| compound | space group | case | functional | remark | result |
|---|---|---|---|---|---|
| PdPtS2 | Pmna | at 600 K | r2SCAN | - | lattice component of thermal conductivity (κ_l) 17 W m-1 K-1; κ_L (isotopically pure) 18 W m-1 K-1; lattice thermal conductivity including grain-boundary scattering (100 nm grains) 9.9 W m-1 K-1; thermal diffusivity α (lattice only) 8.2 mm²/s; isochoric heat capacity per unit volume 2.13 MJ/(m³ K); heat-capacity-weighted anharmonic linewidth-to-frequency ratio in percent 0.74 |
| ordered Mg₀.₄Cd₀.₆S₀.₆Se₀.₄ | R3m | +1.5% biaxial strain in the (0001) plane | PET-MAD-S 1.6+D3(BJ) (machine-learned potential) | - | volume 25.7 Å³ per atom |
| Mg3Pd4Pb2 | P-3m1 | - | MVS | - | theoretical energy gap 0.00 eV |
| MgHgCd2S4 | I-42m | electrons | r2SCAN + SOC | - | thermoelectric power at 900 K and a carrier density of 1e+18 cm⁻³ -429 uV/K; thermoelectric power at 900 K and a carrier density of 1e+19 cm⁻³ -238 uV/K; thermoelectric power at 900 K and a carrier density of 1e+20 cm⁻³ -89 uV/K |
| KNO3 phase IV | Pnma | - | HSE06 | - | theoretical direct band gap 5.49 eV; theoretical E_g (with SOC) 5.48 eV |
| Zr₂Te₃ | R3̄ | - | r2SCAN+rVV10 | - | total DOS at the Fermi energy calculated with SOC 0.43 per eV per atom |
| Sn2Te5 | C2/m | holes | r2SCAN + SOC | The undoped crystal's own electrons and holes change the coefficient by 10 μV/K or more up to 10¹⁸ per cm³ at 300 K, up to 10¹⁹ at 600 K and up to 10¹⁹ at 900 K, and the second set's often at heavier doping and lower temperature too. Those values hang on the gap, and on giving electrons and holes the same relaxation time. r2SCAN usually makes a gap too narrow. HSE06 gives these bands a gap of 0.32 eV | thermoelectric power at 600 K and a carrier density of 1e+18 cm⁻³ 109 uV/K; thermoelectric power at 600 K and a carrier density of 1e+19 cm⁻³ 181 uV/K; thermoelectric power at 600 K and a carrier density of 1e+20 cm⁻³ 81 uV/K |
| InRuF₆ | C2/m | - | r2SCAN+rVV10 | - | shear modulus 23.3 GPa; E 61.2 GPa; Poisson's ratio ν 0.31; density 5.24 g/cm³; bulk modulus −V(∂P/∂V) 40.1 GPa; elastic anisotropy index Aᵁ 20 |
| As₂O₃ | P2₁ | freestanding sheet, 1 layer | r2SCAN+D3(BJ) | - | cleavage energy E_cl 0.28 J m⁻² |
| AgRuO₃ | Pmmm | - | r2SCAN | - | formation energy from the elements -0.79 eV/atom |
| Ti3Nb2Mo2 | C2/m | - | r2SCAN | - | elastic constant C11 223 GPa; elastic constant C12 120 GPa; elastic constant C13 126 GPa; elastic constant C22 249 GPa; elastic constant C23 126 GPa; elastic constant C33 249 GPa |
| PtGeSe₄ | C2/m | free holes | r2SCAN + SOC | The undoped crystal's own electrons and holes change the coefficient by 10 μV/K or more up to 10¹⁸ per cm³ at 600 K and up to 10¹⁹ at 900 K, and the second set's often at heavier doping and lower temperature too. Those values hang on the gap, and on giving electrons and holes the same relaxation time. r2SCAN usually makes a gap too narrow. HSE06 gives these bands a gap of 0.94 eV | thermoelectric power at 300 K and a carrier density of 1e+18 cm⁻³ 461 uV/K; thermoelectric power at 300 K and a carrier density of 1e+19 cm⁻³ 266 uV/K; thermoelectric power at 300 K and a carrier density of 1e+20 cm⁻³ 97 uV/K; thermoelectric power at 300 K and a carrier density of 1e+21 cm⁻³ 29 uV/K |
| Sr₄ZnFe₃O₁₂ | Im3̄m | - | HSE06 | - | maximum absolute local magnetic moment on Fe (atomic-sphere integration) 3.09 μ_B |
| fluorite-type SrCl₂ | - | (110) face | r2SCAN | - | surface energy per unit area 0.30 J m⁻² |
| GeB₄O₇ | Pmn2₁ | free carriers (electrons) | r2SCAN + SOC | - | maximum S²σ/τ at 300 K 3.8 ×10¹⁰ W/(m K² s); maximum S²σ/τ at 600 K 9.9 ×10¹⁰ W/(m K² s); maximum S²σ/τ at 900 K 16 ×10¹⁰ W/(m K² s) |
| HfNbAu | P4/nmm | (100) surface, 8.5 Å film | LDA | doubtful: the average over energy may be far from the value at the Fermi level itself, and can even change the other way | density of electronic states g(E) within roughly 0.2 eV on either side of the Fermi level 0.844 states/eV per atom |